First-principles data

| Crystal | Space group | System | Functional | Remark | Result | experiment |
|---|---|---|---|---|---|---|
| Na2Sn4Sr | #15 | - | r²SCAN | - | colour parameter L* 78; a* (CIELAB colour) 0.00; b* (CIELAB color) -3; C*_ab 3 | - |
| CaAc2VO6 | P21/c | - | r²SCAN+U | - | convex hull distance ΔE_hull 3 meV/atom; ρ 7.63 g/cc; formation enthalpy with spin-orbit coupling -3.356 eV per atom | - |
| orthorhombic Co2Si(101)/cubic CdS(110) junction | - | - | r²SCAN+rVV10 | - | shortest interatomic distance across the interface 2.13 angstrom; interface dipole 0.384 eV | - |
| La2NiPt3Si4 | #115 | - | r²SCAN | - | colour parameter L* 72; a* (CIELAB colour) 2; b* (CIELAB color) 3; C*_ab 4 | - |
| BrCdLiS | #156 | - | PBEsol | - | calculated bandgap 1.81 eV | - |
| CdPd | #62 | - | SevenNet-0 (machine-learned potential) | without LO-TO splitting | ω_max(Γ) 164 1/cm | - |
| (0001) IrNi2Sc4 surface | #166 | d_slab = 14.4 Å | PBEsol | - | work function 2.64 eV | - |
| BeTe (beryllium telluride) | #216 | - | r²SCAN | - | ion-clamped dielectric constant (r²SCAN) 6.90 | electronic permittivity = 7 (zinc blende, 298 K, infrared reflection) |